- SrSc2O4 [Fd-3m], holes: HSE06 + spin-orbit coupling thermopower S with 1e+18 carriers/cm³ at 900 K 835 μV/K, thermopower S with 1e+19 carriers/cm³ at 900 K 637 μV/K, thermopower S with 1e+20 carriers/cm³ at 900 K 438 μV/K, thermopower S with 1e+21 carriers/cm³ at 900 K 241 μV/K
- CsTaB2O6 [Pmn21], p-type carriers: HSE06 + spin-orbit coupling thermopower S with 1e+18 carriers/cm³ at 900 K 819 μV/K, thermopower S with 1e+19 carriers/cm³ at 900 K 620 μV/K, thermopower S with 1e+20 carriers/cm³ at 900 K 422 μV/K, thermopower S with 1e+21 carriers/cm³ at 900 K 222 μV/K
- rock salt YBi [Fm-3m], p-type carriers: r2SCAN + spin-orbit coupling (remark: The undoped crystal's own electrons and holes change the coefficient by 10 μV/K or more up to 10²¹ per cm³ at 300 K, up to 10²¹ at 600 K and up to 10²¹ at 900 K, and the second set's often at heavier doping and lower temperature too. Those values, of which some even have their sign reversed, hang on the overlap, and on giving electrons and holes the same relaxation time. r2SCAN can close a real gap. HSE06 gives these bands no gap) thermopower S with 1e+18 carriers/cm³ at 900 K -19 μV/K, thermopower S with 1e+19 carriers/cm³ at 900 K -18 μV/K, thermopower S with 1e+20 carriers/cm³ at 900 K -17 μV/K, thermopower S with 1e+21 carriers/cm³ at 900 K 0 μV/K
- Al2SiTe [I-42d], p-type carriers: r2SCAN + spin-orbit coupling (remark: The undoped crystal's own electrons and holes change the coefficient by 10 μV/K or more up to 10¹⁸ per cm³ at 900 K, and the second set's often at heavier doping and lower temperature too. Those values hang on the gap, and on giving electrons and holes the same relaxation time. r2SCAN usually makes a gap too narrow. HSE06 gives these bands a gap of 1.45 eV) thermopower S with 1e+18 carriers/cm³ at 900 K 667 μV/K, thermopower S with 1e+19 carriers/cm³ at 900 K 481 μV/K, thermopower S with 1e+20 carriers/cm³ at 900 K 291 μV/K, thermopower S with 1e+21 carriers/cm³ at 900 K 129 μV/K